Task: estimate the HSE result for a sulfur substitutional on nitrogen (S<sub>N</sub>) in Si<sub>2</sub>CN<sub>4</sub> in Aea2, #41 (site 8b at 0.03 0.09 0.06).
Answer: ε(0/+) − E<sub>v</sub> 2.66 eV, E<sub>c</sub> − ε(0/+) 3.13 eV, ε(-/0) − E<sub>v</sub> 3.77 eV and E<sub>c</sub> − ε(-/0) 2.02 eV

Task: estimate the r²SCAN result for melilite-type Be<sub>2</sub>Pr<sub>2</sub>GeO<sub>7</sub>.
Answer: single-axis r.m.s. amplitude of vibration of Be at 0 K 5.9 pm, single-axis r.m.s. amplitude of vibration of Be at 300 K 7.4 pm, single-axis r.m.s. amplitude of vibration of O at 0 K 5.4 pm, single-axis r.m.s. amplitude of vibration of O at 300 K 7.6 pm, single-axis r.m.s. amplitude of vibration of Ge at 0 K 3.3 pm and single-axis r.m.s. amplitude of vibration of Ge at 300 K 5.8 pm

Task: estimate the HSE result for Ba4Zr3S10 in I4/mmm (-3% uniaxial strain along [110]).
Answer: calculated band gap E<sub>g</sub> 1.1 eV

Q: What does PBEsol + SOC give for Sc<sub>4</sub>Sb<sub>3</sub>Se in Cmmm, #65?
A: The maximum phonon energy is 31 meV.

Q: What does r2SCAN+U give for Cu<sub>2</sub>NaO<sub>2</sub> in C2/m, #12?
A: The volume is 12 Å³/atom.

Q: What does r2SCAN + SOC give for valence-band holes in YBaGe<sub>4</sub>N<sub>7</sub> in P6<sub>3</sub>mc, #186?
A: The Seebeck coefficient at 600 K and a carrier concentration of 1e+18 cm⁻³ is 770 uV/K, the Seebeck coefficient at 600 K and a carrier concentration of 1e+19 cm⁻³ is 571 uV/K, the Seebeck coefficient at 600 K and a carrier concentration of 1e+20 cm⁻³ is 373 uV/K and the Seebeck coefficient at 600 K and a carrier concentration of 1e+21 cm⁻³ is 174 uV/K.

Task: estimate the r²SCAN result for Rb3Ag2HgF9 in P-3m1.
Answer: F 2p orbital occupancy per atom 5.7 and band center ε_2p − E<sub>F</sub> of occupied F states -3.65 eV

Measurements on Fe on ZrO2 find a work of adhesion of 1.37 J/m² (liquid metal, in Ar + H2, sessile drop contact angle).
Q: What does r2SCAN+rVV10 give for Fe(110) deposited on ZrO<sub>2</sub>(001) (tetragonal zirconia structure) (remark: this method failed a lab check: a work of adhesion's change between two substrates)?
A: The work of separation is 1.82 J m-2, the adhesion energy W<sub>ad</sub> (capped at twice the metal's surface energy) is 1.82 J m-2 and the contact angle is 111 degrees.